First-principles data

compound & symmetry & theory & largest shear thickness coupling k2 [%] & largest clamped film e31f [C/m²] & largest harvesting figure [GPa] \\
\hline
BiIrSe & P213, cubic & r2SCAN & 0.1 & 0.12 & 0.1 \\
La2MgZnSe5 & Cmc21, orthorhombic & r2SCAN & 0.3 & 0.32 & 0.56 \\